DFT results

Formula & Space group & System & Method & Entropy at 298.15 K [J/(mol K)] & lab value \\
\hline
NaAlSi & P4/nmm & at 2 GPa & PBEsol & 80.67 & - \\
delafossite copper indium oxide (CuInO2) & - & - & PBE & 99.36 & - \\
2H-silver aluminium oxide (AgAlO2) & - & - & PET-OMAD-S (machine-learned potential) & 73.00 & - \\
ScAlN$_2$ & R-3m & - & PET-OMAD-S (machine-learned potential) & 54.40 & - \\
CdZnS$_2$ & P3m1 & - & PBEsol & 133.40 & - \\
NaBiS2 & R-3m & - & PET-OMAD-S (machine-learned potential) & 148.24 & - \\
niobium(III) nitride (NbN) & I4$_1$md & - & PBEsol & 28.32 & NbN (phase not stated): standard entropy 8.25 cal/(mol K) (298 K) \\
Ga$_4$As$_3$Sb & P3m1 & - & PET-OMAD-S (machine-learned potential) & 284.40 & - \\
RbYS$_2$ & R-3m & - & PBEsol & 137.52 & - \\
Li$_3$Al$_2$ & R-3m & - & PET-OMAD-S (machine-learned potential) & 114.05 & - \\
GeSi$_3$ & P3m1 & - & PBEsol & 91.28 & - \\
Rh3Ni & P-6m2 & - & PBEsol & 128.32 & - \\
Be & P63/mmc & at 3 GPa & PET-OMAD-S (machine-learned potential) & 8.515 & Be (Mg type, P63/mmc) at ambient pressure: standard entropy 9.54 J/(mol K) (298 K) \\
Al$_3$P$_2$N & P3m1 & - & PET-OMAD-S (machine-learned potential) & 119.52 & - \\
beta-SrSi2 & I41/amd & - & PBEsol & 88.71 & - \\
hexagonal close-packed strontium (Sr) & - & - & PBEsol & 54.57 & Sr (α, Fm-3m): standard entropy 52.3 J/(mol K) (298 K) \\
NbRu$_2$Al & P4/mmm & - & PET-OMAD-S (machine-learned potential) & 105.96 & - \\
Ga$_3$P$_2$Sb & P3m1 & - & PBEsol & 185.64 & - \\
RuNi & R-3m & - & PBEsol & 61.44 & - \\
cadmium germanium nitride (CdGeN2) & R3m & - & PBEsol & 89.20 & - \\
RbBiS$_2$ & R-3m & - & PET-OMAD-S (machine-learned potential) & 163.32 & - \\
Ca$_2$Bi & I4/mmm & - & PBEsol & 127.23 & - \\
delta-tungsten mononitride (WN) & P-6m2 & - & PET-OMAD-S (machine-learned potential) & 46.06 & - \\
Na3As-type trilithium phosphide (Li3P) & - & - & PET-OMAD-S (machine-learned potential) & 78.96 & - \\
CuAu-I-type Ga$_2$AsSb & - & - & PET-OMAD-S (machine-learned potential) & 144.96 & - \\
HgBeS$_2$ & R3m & - & PBEsol & 119.48 & - \\
In$_2$GaN$_3$ & P-3m1 & - & PBEsol & 142.02 & - \\
InAlN2 & R3m & - & PBEsol & 66.04 & - \\
AlB2-type zirconium boride (ZrB2) & - & at 10 GPa & PBEsol & 33.00 & ZrB2 (P6/mmm) at ambient pressure: standard entropy 35.9 J/(mol K) (298 K) \\
NiAl$_2$ & P-3m1 & - & PBEsol & 77.04 & - \\
layered LiRhO$_2$ & - & - & PET-OMAD-S (machine-learned potential) & 69.88 & - \\
AlScIn$_2$N$_4$ & R-3m & - & PET-OMAD-S (machine-learned potential) & 152.40 & - \\